Simulation summary

r²SCAN+rVV10 predicts that glassy Ti0.51Mg0.49O1.51 (remark: a learned potential made the glass; this method failed its lab check; its conductivities tend to be low) has a Allen-Feldman thermal conductivity (100 K) of 0.584 W/(m K), a Allen-Feldman thermal conductivity (150 K) of 0.879 W/(m K), a Allen-Feldman thermal conductivity (200 K) of 1.09 W/(m K), a Allen-Feldman thermal conductivity (250 K) of 1.24 W/(m K), a Allen-Feldman thermal conductivity (400 K) of 1.47 W/(m K) and a Allen-Feldman thermal conductivity (500 K) of 1.54 W/(m K). r2SCAN meta-GGA gives Nb2O5 in P2_12_12_1 (remark: signs depend on the cell's orientation) an electrons' part of the Pockels coefficient (r52) of -0.11 pm/V, an electrons' part of the Pockels coefficient (r41) of -0.12 pm/V and an electrons' part of the Pockels coefficient (r63) of -0.12 pm/V. r2SCAN meta-GGA predicts that Sc5Rh2In4 in Pbam has a shear modulus of 48.4 GPa, a Young's modulus of 123 GPa, a Poisson ratio of 0.27, a density of 6.56 g/cm³, a hydrostatic bulk modulus of 88.2 GPa and a universal anisotropy index of 0.21. r2SCAN meta-GGA gives Tl replacing Ge or Si at the interface between Si0.5Ge0.5 and the Si(110) substrate (1.19×10¹⁴ per cm²) (remark: the alloy is an ordered stand-in) an energy relative to the main interface site (in place of Si, in the interior of Si) of 0.17 eV, an energy relative to the main interface site (in place of Si, in the fifth atomic layer of Si) of 0.17 eV, an energy relative to the main interface site (in place of Si, in the third atomic layer of Si) of 0.14 eV, an energy relative to the main interface site (in place of Si, in the first atomic layer of Si) of 0.08 eV, an energy relative to the main interface site (in place of Ge, in the first atomic layer of Si0.5Ge0.5) of 0.05 eV and an energy relative to the main interface site (in place of Si, in the first atomic layer of Si0.5Ge0.5) of 0.03 eV. DFT (PBEsol) gives a (101)-oriented film of Nb4CrSi3 (about 9 Å thick, with Hf for the outermost Nb) a work function of 3.90 eV. r²SCAN+rVV10 shifted to the HSE06 gap predicts that C9H10N4O3 in P-1 has an onset of direct absorption at 1 per μm of 4.50 eV, a computed onset above band gap of 0.00 eV, an onset of direct absorption at 10 per μm of 4.60 eV, a direct absorption at 589 nm of 0.00 per μm and an efficiency of an ideal solar cell 0.5 μm thick by direct absorption of 0.0 %. r²SCAN with HSE06 band edges gives a nitrogen atom occupying an oxygen lattice site in CaZr(SO4)3 in R3c (site 18b at 0.19 0.45 0.32, in the growth that favours it most) a formation energy with Fermi level in mid gap of 3.22 eV. r²SCAN + spin-orbit coupling predicts that holes in SnNb3S6 in P63/mcm (remark: The undoped crystal's own electrons and holes change the coefficient by 10 μV/K or more up to 10²¹ per cm³ at 300 K, up to 10²¹ at 600 K and up to 10²¹ at 900 K, and the second set's often at heavier doping and lower temperature too. Those values hang on the overlap, and on giving electrons and holes the same relaxation time. r2SCAN can close a real gap. HSE06 gives these bands no gap) has a Seebeck coefficient at 900 K (doping 1e+18 per cm³) of 40 μV/K, a Seebeck coefficient at 900 K (doping 1e+19 per cm³) of 40 μV/K, a Seebeck coefficient at 900 K (doping 1e+20 per cm³) of 39 μV/K and a Seebeck coefficient at 900 K (doping 1e+21 per cm³) of 33 μV/K.